Calculated properties

* Ti5Pd4Cu [Pmmm]: r2SCAN field gradient Vzz (Cu) -2.77 ×10²¹ V/m², field gradient's asymmetry (Cu) 0.35, quadrupole coupling size (Cu) 14.7 MHz, highest NQR line (Cu) 7.51 MHz
* Bi₃Rh₂ [P6₃/mmc, hexagonal]: r2SCAN mean Bader basin volume (Rh) 20.1 Å³, mean Bader basin volume (Bi) 25.6 Å³